compound & space group & method & result \\
\hline
Ce2InGe2 & P4/mbm & PBEsol & volume of the unit cell 232.6 Å³; number of formula units Z 2; volume per atom 23.26 Å³ \\
RbTlMnBr6 & P-31c & r2SCAN+U+rVV10 & cell volume 628.4 Å³; number of formula units Z 2 \\
Fe2Si & P-3m1 & SevenNet-l3i5 (machine-learned potential) & volume of the conventional unit cell (6 atoms) 64.66 Å³; volume per atom 10.78 Å³ \\
GeSi3 & P3m1 & CHGNet 0.3.0 (machine-learned potential) & unit-cell volume 254.6 Å³; number of formula units Z 3 \\
PbCdMnF6 & P-31c & r2SCAN+U & volume of the conventional unit cell (Z = 2) 290.7 Å³ \\
Au3Tl2Te2 & I213 & r2SCAN+rVV10 & unit cell volume 776.4 Å³; number of formula units Z 4 \\
sylvanite AgAuTe4 & - & r2SCAN+rVV10 & unit-cell volume 340.3 Å³; number of atoms in the cell 12; volume per atom 28.36 Å³ \\
gamma-CoV2O6 & P-1 & r2SCAN+U & volume of the conventional unit cell (Z = 3) 298.6 Å³; volume per atom 11.06 Å³ \\
Sc2Ni2Be15 & R-3m & r2SCAN & volume of the conventional unit cell (hexagonal axes, 57 atoms) 550.6 Å³ \\
In & R-3m & PET-OMat-S (machine-learned potential) & unit cell volume (hexagonal axes, 3 atoms) 84.19 Å³; volume per atom 28.06 Å³ \\
Sr2HfTiO6 & P4/mmm & PBE & volume of the unit cell 132.2 Å³; number of formula units Z 1; volume per atom 13.22 Å³ \\
Lu2O3 & R-3c & PBE & volume of the unit cell (hexagonal axes, 30 atoms) 420.8 Å³; volume per atom 14.03 Å³ \\
AlCu & P4/nmm & PBE & unit cell volume 55.48 Å³; number of formula units Z 2 \\
C6H20CuNiO16 & P-1 & r2SCAN+U+rVV10 & unit cell volume (Z = 1) 358.6 Å³ \\
SrRuO3 & Pnma & PBEsol & conventional cell volume (20 atoms) 238.4 Å³ \\
FeCoIn & I4mm & PBEsol & cell volume V 82.82 Å³; number of atoms in the cell 6; volume per atom 13.80 Å³ \\